DFT results

DFT (LDA) predicts that the (100) surface of CaNbIr2Al (space group I-4m2) (4.1 Å film) (remark: doubtful: it includes the strain energy of another functional's geometry) has a surface energy of 1.96 J/m2. DFT (r2SCAN) predicts that Li$_2$AgPO$_4$ (space group I$\bar{4}$2m) has an E_above_hull of 22 meV atom⁻¹, a crystal binding energy relative to isolated atoms of 4.71 eV/atom and a density of 4.17 g/cm3.